First-principles data

At the HSE06 hybrid DFT level, Si on Hf's site next to Ti on Hf's site in HfO2 in Pca21 shows a transition level above valence band (-2/-3) of 5.22 eV and a transition level below conduction band (-2/-3) of 0.87 eV.

According to r2SCAN with HSE06 band edges, an oxygen substitutional on arsenic in Al5As3S3 in Pmm2 (Wyck. 1c, x/a = 0.5, y/b = 0, z/c = 0.26) (remark: further charges may be stable) has a transition level above valence band (+1/-1) of 1.40 eV and a transition level below conduction band (+1/-1) of 0.90 eV.

At the HSE06 hybrid DFT level, a germanium substitutional on boron in Pb6B10O21 in P-1 shows a transition level above valence band (+1/-1) of 2.49 eV, a transition level below conduction band (+1/-1) of 1.87 eV, a transition level above valence band (-1/-2) of 4.22 eV, a transition level below conduction band (-1/-2) of 0.14 eV, a transition level above valence band (-2/-3) of 4.28 eV and a transition level below conduction band (-2/-3) of 0.08 eV.

At the r2SCAN with HSE06 band edges level, a manganese substitutional on hafnium in Hf3O3N2 in Cm (2a site at (0.73, 0, 0.88)) shows a transition level above valence band (+1/0) of 1.27 eV, a transition level below conduction band (+1/0) of 3.28 eV, a transition level above valence band (0/-1) of 1.72 eV, a transition level below conduction band (0/-1) of 2.82 eV, a transition level above valence band (-1/-2) of 2.64 eV and a transition level below conduction band (-1/-2) of 1.91 eV.

According to r2SCAN with HSE06 band edges, the oxygen vacancy in Li8TaNb7O24 in R3 (crystallographic site 9b, atomic coordinates (0.02, 0.67, 0.22)) (remark: further charges may be stable) has a transition level above valence band (+2/+1) of 3.99 eV.

At the HSE06 hybrid DFT level, interstitial W in BaWO4 in P21/c shows a transition level above valence band (+6/+5) of 2.32 eV, a transition level below conduction band (+6/+5) of 2.82 eV, a transition level above valence band (+1/0) of 4.07 eV, a transition level below conduction band (+1/0) of 1.07 eV, a transition level above valence band (0/-1) of 4.58 eV and a transition level below conduction band (0/-1) of 0.55 eV.

At the HSE06 hybrid DFT level, a bismuth substitutional on gallium in monoclinic Ga2O3 (lattice site 4i, frac. coords [0.34, 0, 0.19]) (remark: further charges may be stable) shows a transition level above valence band (+2/+1) of 1.85 eV, a transition level below conduction band (+2/+1) of 2.35 eV, a transition level above valence band (+1/0) of 2.02 eV and a transition level below conduction band (+1/0) of 2.19 eV.

According to r2SCAN with HSE06 band edges, Zr on Y's site in Y6WO12 in R-3 (remark: further charges may be stable) has a transition level above valence band (+1/0) of 3.37 eV and a transition level below conduction band (+1/0) of 1.16 eV.